{"compound": "BiCoPa2O8", "space_group": "I-4", "method": "r2SCAN+U", "mean Co spin moment together with the spin it induces in its surroundings [μB]": 4}
{"compound": "KSrVCl6", "space_group": "P-31c", "method": "r2SCAN+U+rVV10", "mean V spin moment together with the spin it induces in its surroundings [μB]": 2}
{"compound": "Rb3AgCo2Cl8", "space_group": "P-3m1", "method": "r2SCAN+U+rVV10", "mean Co spin moment together with the spin it induces in its surroundings [μB]": 3}
{"compound": "Ba2SrRuO6", "space_group": "Fm-3m", "method": "r2SCAN", "mean Ru spin moment together with the spin it induces in its surroundings [μB]": 1.98}
{"compound": "Ba4Cu3SnO9", "space_group": "Pm-3n", "method": "r2SCAN", "mean Cu spin moment together with the spin it induces in its surroundings [μB]": 0.65}
{"compound": "Sc12Fe6Sn", "space_group": "Im-3", "method": "r2SCAN", "mean Fe spin moment together with the spin it induces in its surroundings [μB]": 1.29}
{"compound": "CrICl2", "space_group": "C2/m", "method": "r2SCAN+U+rVV10", "mean Cr spin moment together with the spin it induces in its surroundings [μB]": 3}
{"compound": "V2MoTe6", "space_group": "C2/m", "method": "r2SCAN", "mean V spin moment together with the spin it induces in its surroundings [μB]": 1.19, "mean Mo spin moment together with the spin it induces in its surroundings [μB]": 1.33}
{"compound": "Fr2MnS2", "space_group": "Ibam", "method": "r2SCAN", "mean Mn spin moment together with the spin it induces in its surroundings [μB]": 4.86}
{"compound": "Mn(SO2)2(AsF6)2", "space_group": "Fdd2", "method": "r2SCAN+U", "mean Mn spin moment together with the spin it induces in its surroundings [μB]": 5}
{"compound": "Ca2FeO3Br", "space_group": "P4/nmm", "method": "r2SCAN", "mean Fe spin moment together with the spin it induces in its surroundings [μB]": 4.68}
{"compound": "manganese aluminate", "space_group": "Imma", "method": "r2SCAN", "mean Mn spin moment together with the spin it induces in its surroundings [μB]": 4.94}
{"compound": "barium monoferrite (BaFe2S4)", "method": "r2SCAN", "mean Fe spin moment together with the spin it induces in its surroundings [μB]": 3.94}
{"compound": "Na3TiCl6", "space_group": "P21/c", "method": "r2SCAN+U", "mean Ti spin moment together with the spin it induces in its surroundings [μB]": 1}
{"compound": "Eu2LuNbO6", "space_group": "P2_1/c", "method": "r2SCAN+U", "mean Eu spin moment together with the spin it induces in its surroundings [μB]": 6.99}
{"compound": "YbNi2", "space_group": "Fd-3m", "method": "r2SCAN", "mean Ni spin moment together with the spin it induces in its surroundings [μB]": 0.31}
{"compound": "MnV2TeO7", "space_group": "P-1", "method": "r2SCAN+U", "mean Mn spin moment together with the spin it induces in its surroundings [μB]": 5}
{"compound": "copper sulfate", "space_group": "Pban", "method": "r2SCAN+U+rVV10", "mean Cu spin moment together with the spin it induces in its surroundings [μB]": 1}
{"compound": "BaFe2F8", "space_group": "C2", "method": "r2SCAN+U", "mean Fe spin moment together with the spin it induces in its surroundings [μB]": 5}
{"compound": "NH4VO(PO4)·H2O", "space_group": "P2_1", "method": "r2SCAN+U+rVV10", "mean V spin moment together with the spin it induces in its surroundings [μB]": 1}
{"compound": "BaCrAsO6", "space_group": "P312", "method": "r2SCAN+U", "mean Cr spin moment together with the spin it induces in its surroundings [μB]": 1}
{"compound": "VCrGa", "space_group": "P3m1", "method": "r2SCAN", "remark": "The state that began with all its spins parallel has lost its moments, and lies 63 meV per spin above this order in r2SCAN, which is far less than parallel spins do in the model. So its spins don't follow the model, and none of these values can be relied on", "mean V spin moment together with the spin it induces in its surroundings [μB]": 1.48, "mean Cr spin moment together with the spin it induces in its surroundings [μB]": 1.94}
{"compound": "Cs3Cr2Cl9", "space_group": "P6_3/mmc", "method": "r2SCAN+U+rVV10", "mean Cr spin moment together with the spin it induces in its surroundings [μB]": 3}
{"compound": "VSb2F8", "space_group": "C2/c", "method": "r2SCAN+U", "mean V spin moment together with the spin it induces in its surroundings [μB]": 3}